compound; space group; theory; result
Rb3SnS3; C2/m; r2SCAN+rVV10; "closest Sn–S contact distance 2.40 angstrom; closest Rb–S contact distance 3.22 angstrom"
Cs2TiBr6; Fm-3m; r2SCAN+rVV10; "closest Ti–Br contact distance 2.52 angstrom; closest Cs–Br contact distance 3.76 angstrom"
intermetallic MgPd4Ag; C2/m; r2SCAN; "closest Mg–Pd contact distance 2.70 angstrom; closest Pd–Ag contact distance 2.71 angstrom"
intermetallic Ba2Au3Zn; Fmmm; r2SCAN; "closest Au–Zn contact distance 2.60 angstrom; closest Ba–Au contact distance 3.45 angstrom"
Sr2PdGe2; C2/m; r2SCAN; "shortest Ge–Ge distance 2.43 angstrom; closest Pd–Ge contact distance 2.55 angstrom; closest Sr–Ge contact distance 3.18 angstrom"
Y3In3HfSe8; R-3m; r2SCAN+rVV10; "closest Hf–Se contact distance 2.70 angstrom; closest Y–Se contact distance 2.84 angstrom; closest In–Se contact distance 3.21 angstrom"
RbC2N3; P21/c; r2SCAN; "closest C–N contact distance 1.18 angstrom; closest Rb–N contact distance 2.95 angstrom"
Ca2CuGe3 (calcium copper germanide); P6/mmm; r2SCAN; "closest Cu–Ge contact distance 2.32 angstrom; closest Ca–Ge contact distance 3.20 angstrom"